Computed values

At the DFT-r2SCAN level, Zn3CdO4 (space group Pmn21, #31) shows a molar heat capacity at constant volume at 50 K of 37.6 J/(mol K), a molar heat capacity at constant volume at 100 K of 77.6 J/(mol K), a molar heat capacity at constant volume at 200 K of 133.6 J/(mol K), a molar heat capacity at constant volume at 298 K of 162.4 J/(mol K), a molar heat capacity at constant volume at 600 K of 188.8 J/(mol K) and a molar heat capacity at constant volume at 1000 K of 195.2 J/(mol K).

According to DFT-r2SCAN, HfAg2S3 (space group Cmce, #64) has a molar heat capacity at constant volume at 50 K of 58.8 J/(mol K), a molar heat capacity at constant volume at 100 K of 96.6 J/(mol K), a molar heat capacity at constant volume at 200 K of 130.2 J/(mol K), a molar heat capacity at constant volume at 298 K of 139.8 J/(mol K), a molar heat capacity at constant volume at 600 K of 147.0 J/(mol K) and a molar heat capacity at constant volume at 1000 K of 148.8 J/(mol K).

At the r2SCAN+rVV10 level, CuCs2Br4 (space group Pnma, #62) shows a molar heat capacity at constant volume at 50 K of 114.1 J/(mol K), a molar heat capacity at constant volume at 100 K of 149.1 J/(mol K), a molar heat capacity at constant volume at 200 K of 166.6 J/(mol K), a molar heat capacity at constant volume at 298 K of 170.8 J/(mol K), a molar heat capacity at constant volume at 600 K of 173.6 J/(mol K) and a molar heat capacity at constant volume at 1000 K of 174.3 J/(mol K).

At the DFT-r2SCAN level, PdZrF6 (space group R-3) shows a molar heat capacity at constant volume at 50 K of 44.0 J/(mol K), a molar heat capacity at constant volume at 100 K of 95.2 J/(mol K), a molar heat capacity at constant volume at 200 K of 148.0 J/(mol K), a molar heat capacity at constant volume at 298 K of 170.4 J/(mol K), a molar heat capacity at constant volume at 600 K of 191.2 J/(mol K) and a molar heat capacity at constant volume at 1000 K of 196.0 J/(mol K).

According to DFT-r2SCAN, Zn2TeS (space group Cm, #8) has a molar heat capacity at constant volume at 50 K of 32.4 J/(mol K), a molar heat capacity at constant volume at 100 K of 63.6 J/(mol K), a molar heat capacity at constant volume at 200 K of 87.2 J/(mol K), a molar heat capacity at constant volume at 298 K of 93.6 J/(mol K), a molar heat capacity at constant volume at 600 K of 98.0 J/(mol K) and a molar heat capacity at constant volume at 1000 K of 99.2 J/(mol K).

At the r2SCAN+U level, AlNiAgF6 (space group P-31c, #163) shows a molar heat capacity at constant volume at 50 K of 40.5 J/(mol K), a molar heat capacity at constant volume at 100 K of 85.5 J/(mol K), a molar heat capacity at constant volume at 200 K of 151.2 J/(mol K), a molar heat capacity at constant volume at 298 K of 182.7 J/(mol K), a molar heat capacity at constant volume at 600 K of 212.4 J/(mol K) and a molar heat capacity at constant volume at 1000 K of 219.6 J/(mol K).

According to r2SCAN+rVV10, Al3AsTe3 (space group Cm, #8) has a molar heat capacity at constant volume at 50 K of 58.8 J/(mol K), a molar heat capacity at constant volume at 100 K of 102.2 J/(mol K), a molar heat capacity at constant volume at 200 K of 144.9 J/(mol K), a molar heat capacity at constant volume at 298 K of 159.6 J/(mol K), a molar heat capacity at constant volume at 600 K of 170.8 J/(mol K) and a molar heat capacity at constant volume at 1000 K of 172.9 J/(mol K).

According to DFT-r2SCAN, Al3CuSe5 (space group P1, #1) has a molar heat capacity at constant volume at 50 K of 65.7 J/(mol K), a molar heat capacity at constant volume at 100 K of 126.9 J/(mol K), a molar heat capacity at constant volume at 200 K of 183.6 J/(mol K), a molar heat capacity at constant volume at 298 K of 203.4 J/(mol K), a molar heat capacity at constant volume at 600 K of 218.7 J/(mol K) and a molar heat capacity at constant volume at 1000 K of 222.3 J/(mol K).

According to DFT-r2SCAN, In2AuCa (space group Cmcm, #63) has a molar heat capacity at constant volume at 50 K of 49.2 J/(mol K), a molar heat capacity at constant volume at 100 K of 80.4 J/(mol K), a molar heat capacity at constant volume at 200 K of 94.0 J/(mol K), a molar heat capacity at constant volume at 298 K of 97.2 J/(mol K), a molar heat capacity at constant volume at 600 K of 99.2 J/(mol K) and a molar heat capacity at constant volume at 1000 K of 99.6 J/(mol K).

According to DFT-r2SCAN, Sr2CoScPO3 (space group P4/nmm) has a molar heat capacity at constant volume at 50 K of 36.0 J/(mol K), a molar heat capacity at constant volume at 100 K of 88.0 J/(mol K), a molar heat capacity at constant volume at 200 K of 144.8 J/(mol K), a molar heat capacity at constant volume at 298 K of 168.8 J/(mol K), a molar heat capacity at constant volume at 600 K of 190.4 J/(mol K) and a molar heat capacity at constant volume at 1000 K of 196.0 J/(mol K).

At the DFT-r2SCAN level, YMg2Cr3S8 (space group R-3m) shows a molar heat capacity at constant volume at 50 K of 48 J/(mol K), a molar heat capacity at constant volume at 100 K of 151 J/(mol K), a molar heat capacity at constant volume at 200 K of 269 J/(mol K), a molar heat capacity at constant volume at 298 K of 309 J/(mol K), a molar heat capacity at constant volume at 600 K of 339 J/(mol K) and a molar heat capacity at constant volume at 1000 K of 346 J/(mol K).

According to DFT-r2SCAN, Bi2PrO4Br (space group P4/mmm, #123) has a molar heat capacity at constant volume at 50 K of 54.4 J/(mol K), a molar heat capacity at constant volume at 100 K of 98.4 J/(mol K), a molar heat capacity at constant volume at 200 K of 150.4 J/(mol K), a molar heat capacity at constant volume at 298 K of 172.8 J/(mol K), a molar heat capacity at constant volume at 600 K of 192.0 J/(mol K) and a molar heat capacity at constant volume at 1000 K of 196.8 J/(mol K).

At the r2SCAN+rVV10 level, Cd4Te3Se (space group R3m, #160) shows a molar heat capacity at constant volume at 50 K of 102.4 J/(mol K), a molar heat capacity at constant volume at 100 K of 160.0 J/(mol K), a molar heat capacity at constant volume at 200 K of 188.0 J/(mol K), a molar heat capacity at constant volume at 298 K of 194.4 J/(mol K), a molar heat capacity at constant volume at 600 K of 198.4 J/(mol K) and a molar heat capacity at constant volume at 1000 K of 199.2 J/(mol K).

According to r2SCAN+rVV10, KPrSiSe4 (space group P21) has a molar heat capacity at constant volume at 50 K of 71.4 J/(mol K), a molar heat capacity at constant volume at 100 K of 119.7 J/(mol K), a molar heat capacity at constant volume at 200 K of 151.9 J/(mol K), a molar heat capacity at constant volume at 298 K of 163.1 J/(mol K), a molar heat capacity at constant volume at 600 K of 171.5 J/(mol K) and a molar heat capacity at constant volume at 1000 K of 173.6 J/(mol K).

At the r2SCAN+rVV10 level, InSbTe3 (space group R3m) shows a molar heat capacity at constant volume at 50 K of 72.5 J/(mol K), a molar heat capacity at constant volume at 100 K of 106.0 J/(mol K), a molar heat capacity at constant volume at 200 K of 119.5 J/(mol K), a molar heat capacity at constant volume at 298 K of 122.5 J/(mol K), a molar heat capacity at constant volume at 600 K of 124.0 J/(mol K) and a molar heat capacity at constant volume at 1000 K of 124.5 J/(mol K).

According to DFT-r2SCAN, beta-GaAgO2 has a molar heat capacity at constant volume at 50 K of 26.0 J/(mol K), a molar heat capacity at constant volume at 100 K of 45.2 J/(mol K), a molar heat capacity at constant volume at 200 K of 68.4 J/(mol K), a molar heat capacity at constant volume at 298 K of 80.4 J/(mol K), a molar heat capacity at constant volume at 600 K of 93.6 J/(mol K) and a molar heat capacity at constant volume at 1000 K of 97.2 J/(mol K).

At the r2SCAN+U level, Mo2La2O7 (space group I41/a, #88) shows a molar heat capacity at constant volume at 50 K of 35 J/(mol K), a molar heat capacity at constant volume at 100 K of 94 J/(mol K), a molar heat capacity at constant volume at 200 K of 179 J/(mol K), a molar heat capacity at constant volume at 298 K of 220 J/(mol K), a molar heat capacity at constant volume at 600 K of 258 J/(mol K) and a molar heat capacity at constant volume at 1000 K of 268 J/(mol K).

At the DFT-r2SCAN level, Ho2SiO4Se (space group Pbcm, #57) shows a molar heat capacity at constant volume at 50 K of 33.6 J/(mol K), a molar heat capacity at constant volume at 100 K of 75.2 J/(mol K), a molar heat capacity at constant volume at 200 K of 124.0 J/(mol K), a molar heat capacity at constant volume at 298 K of 150.4 J/(mol K), a molar heat capacity at constant volume at 600 K of 182.4 J/(mol K) and a molar heat capacity at constant volume at 1000 K of 192.8 J/(mol K).

According to DFT-r2SCAN, Na3ScCl6 (space group P21/c) has a molar heat capacity at constant volume at 50 K of 87 J/(mol K), a molar heat capacity at constant volume at 100 K of 168 J/(mol K), a molar heat capacity at constant volume at 200 K of 222 J/(mol K), a molar heat capacity at constant volume at 298 K of 236 J/(mol K), a molar heat capacity at constant volume at 600 K of 246 J/(mol K) and a molar heat capacity at constant volume at 1000 K of 248 J/(mol K).

At the DFT-r2SCAN level, TlPdEr (space group P-62m, #189) shows a molar heat capacity at constant volume at 50 K of 43.2 J/(mol K), a molar heat capacity at constant volume at 100 K of 63.9 J/(mol K), a molar heat capacity at constant volume at 200 K of 71.7 J/(mol K), a molar heat capacity at constant volume at 298 K of 73.5 J/(mol K), a molar heat capacity at constant volume at 600 K of 74.4 J/(mol K) and a molar heat capacity at constant volume at 1000 K of 74.7 J/(mol K).

At the DFT-r2SCAN level, SnCu3 (space group Cmcm, #63) shows a molar heat capacity at constant volume at 50 K of 37.6 J/(mol K), a molar heat capacity at constant volume at 100 K of 73.6 J/(mol K), a molar heat capacity at constant volume at 200 K of 92.0 J/(mol K), a molar heat capacity at constant volume at 298 K of 96.0 J/(mol K), a molar heat capacity at constant volume at 600 K of 98.8 J/(mol K) and a molar heat capacity at constant volume at 1000 K of 99.6 J/(mol K). Experimentally, SnCu3 (phase not stated) has a heat capacity of 101 J/(mol K) (298 K).

According to r2SCAN+rVV10, TlGaSe2 (space group I4/mcm) has a molar heat capacity at constant volume at 50 K of 49.2 J/(mol K), a molar heat capacity at constant volume at 100 K of 75.6 J/(mol K), a molar heat capacity at constant volume at 200 K of 91.6 J/(mol K), a molar heat capacity at constant volume at 298 K of 96.0 J/(mol K), a molar heat capacity at constant volume at 600 K of 98.8 J/(mol K) and a molar heat capacity at constant volume at 1000 K of 99.6 J/(mol K).

At the r2SCAN+rVV10 level, SmKTe2 (space group R-3m, #166) shows a molar heat capacity at constant volume at 50 K of 53.2 J/(mol K), a molar heat capacity at constant volume at 100 K of 83.2 J/(mol K), a molar heat capacity at constant volume at 200 K of 95.2 J/(mol K), a molar heat capacity at constant volume at 298 K of 97.6 J/(mol K), a molar heat capacity at constant volume at 600 K of 99.2 J/(mol K) and a molar heat capacity at constant volume at 1000 K of 99.6 J/(mol K).

At the DFT-r2SCAN level, SnMnAg2S4 (space group I-4, #82) shows a molar heat capacity at constant volume at 50 K of 72.0 J/(mol K), a molar heat capacity at constant volume at 100 K of 121.6 J/(mol K), a molar heat capacity at constant volume at 200 K of 169.6 J/(mol K), a molar heat capacity at constant volume at 298 K of 184.8 J/(mol K), a molar heat capacity at constant volume at 600 K of 195.2 J/(mol K) and a molar heat capacity at constant volume at 1000 K of 198.4 J/(mol K).